* CaZnO2 (P4/mmm): r2SCAN meta-GGA conventional cell volume 47.16 Å³, number of formula units Z 1, volume per atom 11.79 Å³
* indium monoiodide (Cmcm): optB88-vdW unit cell volume 303.8 Å³, number of formula units Z 4